Computed values

formula; symmetry; case; experiment; functional; result
Cd₂Pb₃S₃Se₂; Imm2; -; -; HSE06 hybrid DFT; calculated Eg 1.62 eV
T′-La2CuO4; I4/mmm; Li substituting for Cu, 1 in 5; -; HSE06 hybrid DFT; electronic density of states near the Fermi level (within about 0.4 eV) 0.083 states/eV per atom
SiN2; Pa-3; +2.4% biaxial strain in the (001) plane; -; DFT (PBEsol); "ΔE vs. the undeformed cell 20.22 meV atom⁻¹; avg. in-plane stress (+ = tension) 17.47 GPa"
U₃Co₂Si₇; Cmmm; -; -; r2SCAN meta-GGA; "average Bader volume of U 19.5 Å3; average Bader volume of Co 13.7 Å3; average Bader volume of Si 15.8 Å3"
Ag₂MgI₄; I-42m; -; -; r2SCAN meta-GGA; compression modulus 14 GPa
Cr₂NiB₂; Immm; T = 300 K; -; r2SCAN meta-GGA; "phonon frequency below which 50% of the heat is carried for a grain size of 100 nm 161 1/cm; phonon frequency below which 90% of the heat is carried for a grain size of 100 nm 254 1/cm"
C54 titanium disilicide; Fddd; migration of the Cr_Ti–Va_Ti pair; -; r2SCAN meta-GGA; "ΔEm ([0 1 1] direction) 4.00 eV; highest saddle-point energy for solute jumps 3.50 eV; upper-bound migration barrier for 3D percolation 4.59 eV"
Cs₂Cr₄O₁₃; P2₁/c; -; -; r2SCAN meta-GGA; calculated direct gap Eg^dir 2.05 eV
Ra₂ScPaO₆; Fm-3m; -; -; r2SCAN meta-GGA; "mean Bader charge on radium atoms 1.61 e; mean Bader charge on scandium atoms 2.11 e; mean Bader charge on protactinium atoms 2.86 e; mean Bader charge on oxygen atoms -1.37 e"
Ba3Zn2In3; C2/m; -; -; r2SCAN meta-GGA; "position of the reflectivity dip 470 nm; R_min at the reflectivity dip 44 %"
c-boron nitride; -; -; linear thermal expansion coefficient 4.7 10⁻⁶/K (cubic, 298 to 1173 K); r2SCAN meta-GGA; "direction-averaged coefficient of linear thermal expansion (CLTE) at 300 K 1.8 10⁻⁶/K; linear thermal expansivity α averaged over the range 300–1000 K 4.2 10⁻⁶/K; fully quasi-harmonic thermal expansion coefficient at 300 K 1.8 10⁻⁶/K; mode-averaged Grüneisen parameter ⟨γ⟩ at T = 300 K 0.91; thermal pressure coefficient at 300 K 2.0 MPa/K; relative volume increase due to zero-point motion 1.19 % of volume"
Sc₂HfRh₃Ge₃; Amm2; -; -; r2SCAN meta-GGA; volume per atom 16.4 Å^3/atom